Compound  Symmetry  Functional  Result
Au2 Ba2 Sc2 Se1 Te5  Pm, #6  r2SCAN meta-GGA  unit cell volume 366.8 Å³; number of formula units Z 1
potassium tin oxide (K2Sn2O3)  C2/m, #12  r2SCAN+rVV10  unit cell volume (Z = 4) 571.2 Å³
Cs2CuAuBr6  I4/mmm  DFT (PBEsol)  cell volume (20 atoms) 624.5 Å³
lead tin oxide (PbSn9O20)  P2/m, #10  r2SCAN+rVV10  unit cell volume (Z = 1) 365.4 Å³
Fe2 S1 Se3  Pm, #6  r2SCAN+rVV10  volume of the conventional unit cell 93.30 Å³; number of formula units Z 1
Al8 Ni6 Pt4 Ti1 Zn1  P4mm, #99  r2SCAN meta-GGA  volume of the conventional unit cell (Z = 2) 514.4 Å³
N2 Se1 Zr2  P63/mmc, #194  DFT-LDA  unit cell volume 146.4 Å³; number of formula units Z 2; volume per atom 14.64 Å³
Ag1 Ge15 Se8 Te8  P1, #1  r2SCAN meta-GGA  unit cell volume 832.0 Å³; number of atoms in the cell 32
ZrCuPdAu intermetallic  Pmmm, #47  r2SCAN meta-GGA  cell volume V 66.28 Å³; number of formula units Z 1; volume per atom 16.57 Å³
rock-salt SiC  -  r2SCAN meta-GGA  unit-cell volume 65.38 Å³; number of atoms in the cell 8
KNaGa3 intermetallic  I4/mmm, #139  DFT-LDA  cell volume V (20 atoms) 477.2 Å³; volume per atom 23.86 Å³
Sr5CaAg4Zn2 intermetallic  C2/m, #12  SevenNet-0 (machine-learned potential)  conventional cell volume 714.0 Å³; number of atoms in the cell 24; volume per atom 29.75 Å³